UVB2O6 (R-3), temperature: 300, grain: 50, mass of: U, mass: 175.0
functional: Boltzmann equation in PET-OMat, on a structure that the potential relaxed and DFT didn't, with U's mass set to 175
mean LTC at 300 K and 50 nm grain size from BTE calculations with a machine-learned force field after changing the mass of one element: 4.31 W/(m·K)